DFT results

PET-OMAD-S (machine-learned potential) predicts that In₄CN₂O [I4̄2m] has a unit cell volume of 255.0 Å³ and a number of atoms in the cell of 16.

HISS+SOC predicts that the Sc-Cu compound ScCu₅ [P6/mmm] has a unit cell volume (Z = 1) of 85.29 Å³.